DFT results

ZrRhIn2 in Cmcm was studied in DFT (r2SCAN), where its Zr 4d projected DOS at the Fermi level (states/eV per Zr atom) equals 0.50, its Rh 4d projected DOS at the Fermi level (states/eV per Rh atom) equals 0.16, its In 5s projected DOS at the Fermi level (states/eV per In atom) equals 0.019 and its In 5p projected DOS at the Fermi level (states/eV per In atom) equals 0.14.